Computed values

Calculations on SrCaPt2Zn (space group Imm2) with r²SCAN yield a heat of formation of -0.88 eV/atom. With r²SCAN, we obtain for monoclinic Pd$_3$Sr$_3$Si (space group #12) a heat of formation of -0.67 eV/atom. With r²SCAN, we obtain for Cd2Hg2SSeTe2 (space group Amm2) a heat of formation of -0.42 eV/atom. Calculations on C12H16N2O4S (space group C2) with r2SCAN+rVV10 yield a heat of formation of -0.34 eV/atom.